| crystal | space group | case | functional | result |
|---|---|---|---|---|
| SrAl2(PO4)2F2 | P212121 | electrons | HSE06 with spin–orbit coupling | thermoelectric power at 900 K and a carrier density of 1e+18 cm⁻³ -578 μV K⁻¹; thermoelectric power at 900 K and a carrier density of 1e+19 cm⁻³ -381 μV K⁻¹; thermoelectric power at 900 K and a carrier density of 1e+20 cm⁻³ -190 μV K⁻¹; thermoelectric power at 900 K and a carrier density of 1e+21 cm⁻³ -56 μV K⁻¹ |
| LiBa4CuO4(CO3)2 | I-42m | electrons | HSE06 with spin–orbit coupling | thermoelectric power at 900 K and a carrier density of 1e+18 cm⁻³ -713 μV K⁻¹; thermoelectric power at 900 K and a carrier density of 1e+19 cm⁻³ -515 μV K⁻¹; thermoelectric power at 900 K and a carrier density of 1e+20 cm⁻³ -316 μV K⁻¹; thermoelectric power at 900 K and a carrier density of 1e+21 cm⁻³ -120 μV K⁻¹ |
| monoclinic Cu₂ZnSiTe₂S₂ | C2, No. 5 | n-type carriers | r²SCAN with spin–orbit coupling | thermoelectric power at 900 K and a carrier density of 1e+18 cm⁻³ -557 μV K⁻¹; thermoelectric power at 900 K and a carrier density of 1e+19 cm⁻³ -371 μV K⁻¹; thermoelectric power at 900 K and a carrier density of 1e+20 cm⁻³ -201 μV K⁻¹; thermoelectric power at 900 K and a carrier density of 1e+21 cm⁻³ -94 μV K⁻¹ |
| orthorhombic LiMgN | Pnma, No. 62 | hole carriers | r²SCAN with spin–orbit coupling | thermoelectric power at 900 K and a carrier density of 1e+18 cm⁻³ 853 μV K⁻¹; thermoelectric power at 900 K and a carrier density of 1e+19 cm⁻³ 655 μV K⁻¹; thermoelectric power at 900 K and a carrier density of 1e+20 cm⁻³ 457 μV K⁻¹; thermoelectric power at 900 K and a carrier density of 1e+21 cm⁻³ 264 μV K⁻¹ |
| Sr4Nb2O9 | P63/m | electrons | r²SCAN with spin–orbit coupling | thermoelectric power at 900 K and a carrier density of 1e+18 cm⁻³ -766 μV K⁻¹; thermoelectric power at 900 K and a carrier density of 1e+19 cm⁻³ -567 μV K⁻¹; thermoelectric power at 900 K and a carrier density of 1e+20 cm⁻³ -369 μV K⁻¹; thermoelectric power at 900 K and a carrier density of 1e+21 cm⁻³ -172 μV K⁻¹ |
| HfZrO₄ | I4₁md, No. 109 | n-type carriers | r²SCAN with spin–orbit coupling | thermoelectric power at 900 K and a carrier density of 1e+18 cm⁻³ -832 μV K⁻¹; thermoelectric power at 900 K and a carrier density of 1e+19 cm⁻³ -634 μV K⁻¹; thermoelectric power at 900 K and a carrier density of 1e+20 cm⁻³ -436 μV K⁻¹; thermoelectric power at 900 K and a carrier density of 1e+21 cm⁻³ -240 μV K⁻¹ |
| monoclinic Mg(H₂PO₄)₂·2H₂O | P2₁/c, No. 14 | n-type carriers | HSE06 with spin–orbit coupling | thermoelectric power at 900 K and a carrier density of 1e+18 cm⁻³ -547 μV K⁻¹; thermoelectric power at 900 K and a carrier density of 1e+19 cm⁻³ -350 μV K⁻¹; thermoelectric power at 900 K and a carrier density of 1e+20 cm⁻³ -167 μV K⁻¹ |
| orthorhombic YNbPt₂Sn₂ | Pmn2₁, No. 31 | hole carriers | HSE06 with spin–orbit coupling | thermoelectric power at 900 K and a carrier density of 1e+18 cm⁻³ 303 μV K⁻¹; thermoelectric power at 900 K and a carrier density of 1e+19 cm⁻³ 468 μV K⁻¹; thermoelectric power at 900 K and a carrier density of 1e+20 cm⁻³ 280 μV K⁻¹; thermoelectric power at 900 K and a carrier density of 1e+21 cm⁻³ 114 μV K⁻¹ |
| monoclinic AsOF | Cc, No. 9 | hole carriers | r²SCAN with spin–orbit coupling | thermoelectric power at 900 K and a carrier density of 1e+18 cm⁻³ 775 μV K⁻¹; thermoelectric power at 900 K and a carrier density of 1e+19 cm⁻³ 577 μV K⁻¹; thermoelectric power at 900 K and a carrier density of 1e+20 cm⁻³ 379 μV K⁻¹; thermoelectric power at 900 K and a carrier density of 1e+21 cm⁻³ 185 μV K⁻¹ |
| tetragonal Ca₂MgSbN | P4/mmm, No. 123 | hole carriers | HSE06 with spin–orbit coupling | thermoelectric power at 900 K and a carrier density of 1e+18 cm⁻³ 24 μV K⁻¹; thermoelectric power at 900 K and a carrier density of 1e+19 cm⁻³ 67 μV K⁻¹; thermoelectric power at 900 K and a carrier density of 1e+20 cm⁻³ 118 μV K⁻¹ |
| cubic Ba₂ZnTeO₆ | Fm-3m, No. 225 | n-type carriers | r²SCAN with spin–orbit coupling | thermoelectric power at 900 K and a carrier density of 1e+18 cm⁻³ -455 μV K⁻¹; thermoelectric power at 900 K and a carrier density of 1e+19 cm⁻³ -262 μV K⁻¹; thermoelectric power at 900 K and a carrier density of 1e+20 cm⁻³ -101 μV K⁻¹ |
| CdO | F-43m | holes | HSE06 with spin–orbit coupling | thermoelectric power at 900 K and a carrier density of 1e+18 cm⁻³ 547 μV K⁻¹; thermoelectric power at 900 K and a carrier density of 1e+19 cm⁻³ 606 μV K⁻¹; thermoelectric power at 900 K and a carrier density of 1e+20 cm⁻³ 412 μV K⁻¹; thermoelectric power at 900 K and a carrier density of 1e+21 cm⁻³ 220 μV K⁻¹ |